r²SCANh gives CaSiN₂ (space group P3₁21) an E_form of -1.45 eV/atom. HSE06+D3 gives HBr₂ (space group P-1) an E_form of -0.18 eV/atom. rSCAN gives Ru₃Pd (space group Pm-3m) (remark: doubtful: it includes the strain energy of another functional's geometry) an E_form of 0.25 eV/atom. GGA-PBEsol gives TcOsAl₂ (space group P4/mmm) an E_form of -0.42 eV/atom.